DFT results

Compound; Symmetry; Case; Functional; Result
Cd2Ag3Cl8; C2/m; -; r2SCAN+rVV10; splitting between the top valence band and the next same-spin band 0.01 eV
MnFeB2; Amm2; (001) surface, ending in Fe over B; DFT (r2SCAN); WF 4.52 eV